First-principles data

DFT-r2SCAN gives Cd2V2O7 (P-1, No. 2) a hole mass (at 16° from the normal to the ac plane) of 4.3 m_e, a hole mass (at 12° from the normal to the ab plane) of 5.6 m_e and a hole mass (at 14° from a) of 10 m_e.
r2SCAN+rVV10 gives Sr3Y2UP6 (C2/m, No. 12) (at 300 K) a lattice thermal conductivity of 8.8 W/(m K), an isotopically pure lattice thermal conductivity of 8.9 W/(m K), a lattice thermal conductivity in 100 nm grains of 4.7 W/(m K), a lattice thermal diffusivity of 5.8 mm²/s, an isochoric heat capacity of 1.53 MJ/(m³ K) and a heat capacity weighted anharmonic linewidth percent of frequency of 0.68.
PBEsol+DMFT gives Cr3FeCo4 (I4/mmm, No. 139) (-3% biaxial strain in the (001) plane) a largest lasting moment of a d shell in the paramagnet of 0.516 μB, a largest instantaneous moment of a d shell of 1.985 μB and a mass enhancement of the quasiparticles of 1.481.
DFT-PBEsol gives Heusler MnFe2Si (-0.8% biaxial strain in the (110) plane) a density of 7.769 g/cm³, a mean distance to the nearest neighbour of 2.370 Å, a shortest distance from Mn to its first shell of neighbours of 2.373 Å, a longest distance from Mn to its first shell of neighbours of 2.391 Å and a strain normal to the (110) plane of 0.601 %.
DFT-PBEsol predicts that KVOBr3Cl (P1, No. 1) (remark: without LO-TO splitting) has a highest zone-center phonon of 954 cm-1.
DFT-r2SCAN predicts that the L12 MnPt3 (1 1 0) surface (Pm-3m, No. 221) (top layer MnPt, then 2 Pt) has a work function of 4.6 eV.
r2SCANh predicts that LaAsS (Pnma) has a theoretical least direct gap of 0.90 eV, a density of 5.62 g/cm³ and an energy above competing phases of -96 meV/atom.
DFT-r2SCAN predicts that Ba2Pt4AuIn3 (P-4m2, No. 115) has a mean Bader charge (Ba) of 1.36 e, a mean Bader charge (Pt) of -1.02 e, a mean Bader charge (Au) of -0.43 e and a mean Bader charge (In) of 0.59 e.